SevenNet-l3i5 (machine-learned potential) gives PbNi2F6 (P-31m) a cell volume V (Z = 1) of 132.6 Å³ and a volume per atom of 14.74 Å³.

MACE-MPA-0+D3(BJ) (machine-learned potential) gives Sr2BiTaO6 (I4/m) a cell volume V of 299.7 Å³, a number of atoms in the cell of 20 and a volume per atom of 14.98 Å³.

MACE-MPA-0 (machine-learned potential) predicts that Li2PbGeCl6 (R3) has a cell volume V (hexagonal axes, Z = 3) of 760.9 Å³.

PBE+D3(BJ) gives Se (P3_121) a cell volume V (3 atoms) of 73.35 Å³ and a volume per atom of 24.45 Å³.

r2SCAN+rVV10 gives MgCdZn2O4 (P4mm) a cell volume V of 99.04 Å³ and a number of formula units Z of 1.

r2SCAN predicts that Nb8Al (Fmmm) has a cell volume V (Z = 4) of 641.2 Å³.

PBEsol gives PbCdSe2 (R-3m) a cell volume V (hexagonal axes) of 301.2 Å³ and a number of formula units Z of 3.

SevenNet-l3i5 (machine-learned potential) predicts that Ca2TiTeO6 (C2/m) has a cell volume V of 256.1 Å³, a number of atoms in the cell of 20 and a volume per atom of 12.81 Å³.

HSE06 gives Be2Hg2Zn3Te7 (R3m) a cell volume V (hexagonal axes, 42 atoms) of 1209 Å³.

LDA gives rock-salt ZnO a cell volume V (Z = 4) of 74.31 Å³ and a volume per atom of 9.289 Å³.

HISS predicts that ScHgGaAl (Pmmm) has a cell volume V (Z = 1) of 73.43 Å³ and a volume per atom of 18.36 Å³.

r2SCAN+rVV10 predicts that Cs2Sn2SeS2 (C2/m) has a cell volume V of 462.0 Å³ and a number of atoms in the cell of 14.

Hartree-Fock+SOC gives HgTe (F-43m) a cell volume V of 300.6 Å³ and a number of atoms in the cell of 8.

PET-OMAD-S (machine-learned potential) gives CuAlSeTe (I212121) a cell volume V (16 atoms) of 384.6 Å³ and a volume per atom of 24.04 Å³.

HISS gives Sr2TiSnO6 (C2/m) a cell volume V (20 atoms) of 246.1 Å³.

r2SCAN gives RuCo2NiSi8 (Cm) a cell volume V (24 atoms) of 316.0 Å³.

r2SCAN predicts that KCu2BeS3 (Pmm2) has a cell volume V of 125.0 Å³ and a number of formula units Z of 1.

r2SCAN predicts that KNaAu2Te2 (Amm2) has a cell volume V of 398.7 Å³ and a number of atoms in the cell of 12.

r2SCAN gives SrPt2Zn2 (P4/nmm) a cell volume V (Z = 2) of 193.7 Å³ and a volume per atom of 19.37 Å³.

SevenNet-l3i5 (machine-learned potential) predicts that WMoIrCu (Pmmm) has a cell volume V (Z = 1) of 59.08 Å³ and a volume per atom of 14.77 Å³.

PBEsol predicts that MnFeCr4S8 (F-43m) (remark: not the ground state) has a cell volume V (Z = 4) of 967.1 Å³ and a volume per atom of 17.27 Å³.

PBEsol predicts that Mn2Fe5Co (C2/m) has a cell volume V (16 atoms) of 172.6 Å³ and a volume per atom of 10.79 Å³.

r2SCAN predicts that Ni2Pd13 (P-1) has a cell volume V of 217.9 Å³, a number of formula units Z of 1 and a volume per atom of 14.53 Å³.

MACE-MPA-0+D3(BJ) (machine-learned potential) gives PbSrTi2O6 (P4mm) a cell volume V (Z = 1) of 122.6 Å³.

r2SCAN+U gives NaCuMgTiO4 (P2_1/m) a cell volume V of 175.4 Å³ and a number of atoms in the cell of 16.

WC gives NaRhSSe (R3m) a cell volume V (hexagonal axes, Z = 3) of 231.1 Å³ and a volume per atom of 19.26 Å³.

r2SCAN gives Ti2GeSi2 (Immm) a cell volume V of 153.6 Å³ and a number of atoms in the cell of 10.

r2SCAN predicts that Nb8V2W (C2/m) has a cell volume V of 377.1 Å³ and a number of atoms in the cell of 22.

r2SCAN predicts that Ta9H7 (Imm2) has a cell volume V of 359.0 Å³ and a number of formula units Z of 2.

r2SCAN predicts that Sr3GdMn2O8 (Amm2) has a cell volume V of 359.5 Å³ and a number of atoms in the cell of 28.

PBE predicts that BaTiF6 (P2/m) has a cell volume V (Z = 1) of 126.4 Å³ and a volume per atom of 15.80 Å³.

LDA predicts that KAgTiF6 (P312) has a cell volume V (Z = 1) of 141.2 Å³.